Calculated properties

compound  space group  functional  result
Fe-Zn-Al compound FeZn₂Al  I4/mmm, #139  r²SCAN  shortest Fe–Al distance 2.57 Å; shortest Zn–Zn distance 2.57 Å
KMnAs2O7  P-1  r2SCAN+U  shortest As–O distance 1.64 Å; shortest Mn–O distance 1.92 Å; shortest K–O distance 2.74 Å
SrYGa3  Cmcm  r²SCAN  shortest Ga–Ga distance 2.41 Å; shortest Sr–Ga distance 3.21 Å; shortest Y–Ga distance 3.21 Å
sodium lanthanum chloride (NaLaCl₄)  C2/c, #15  r2SCAN+rVV10  shortest Na–Cl distance 2.69 Å; shortest La–Cl distance 2.87 Å
barium ytterbium cobalt oxide (BaYbCo₄O₇)  Cc, #9  r2SCAN+U  shortest Co–O distance 1.83 Å; shortest Yb–O distance 2.21 Å; shortest Ba–O distance 2.72 Å
CH4LiO3P  P21/c  r2SCAN+rVV10  shortest H–O distance 1.00 Å; shortest H–C distance 1.09 Å; shortest P–O distance 1.51 Å; shortest Li–O distance 1.89 Å
scandium copper selenide (Sc₈CuSe₃)  Pm, #6  r²SCAN  shortest Sc–Cu distance 2.68 Å; shortest Sc–Se distance 2.70 Å
GaSr₂GeAs  P2₁/m, #11  r2SCAN+rVV10  shortest Ga–As distance 2.37 Å; shortest Ga–Ge distance 2.52 Å; shortest Sr–As distance 2.98 Å
La-Rh-Ga compound La₂RhGa₃  Fmmm, #69  r²SCAN  shortest Ga–Ga distance 2.51 Å; shortest Rh–Ga distance 2.52 Å; shortest La–Rh distance 3.15 Å; shortest La–Ga distance 3.22 Å
Ta-Ni compound Ta₂Ni₃  P4/nmm, #129  r²SCAN  shortest Ta–Ni distance 2.57 Å
Ni3Cu4Zn2  C2/m  r²SCAN  shortest Cu–Cu distance 2.47 Å; shortest Ni–Cu distance 2.50 Å; shortest Ni–Ni distance 2.50 Å; shortest Ni–Zn distance 2.50 Å; shortest Cu–Zn distance 2.52 Å
C₂₄H₂₆N₄Ni₂O₁₆  P-1, #2  r2SCAN+rVV10  shortest H–O distance 0.98 Å; shortest H–C distance 1.08 Å; shortest C–O distance 1.25 Å; shortest N–O distance 1.31 Å; shortest N–C distance 1.34 Å; shortest C–C distance 1.38 Å
yttrium copper phosphide (YCuP)  P-6m2, #187  r²SCAN  shortest Cu–P distance 2.26 Å; shortest Y–P distance 3.01 Å
C4H6N4O3S2  P-1  r2SCAN+rVV10  shortest H–N distance 1.02 Å; shortest C–H distance 1.09 Å; shortest C–O distance 1.23 Å; shortest C–N distance 1.30 Å; shortest O–S distance 1.44 Å; shortest C–S distance 1.72 Å
FePdAl2  P4/mmm  r²SCAN  shortest Fe–Al distance 2.48 Å; shortest Pd–Al distance 2.66 Å
molybdenum iron nickel nitride (Mo₆FeNi₃N₂)  P2₁, #4  r²SCAN  shortest Mo–N distance 2.08 Å; shortest Fe–Ni distance 2.45 Å; shortest Ni–Ni distance 2.47 Å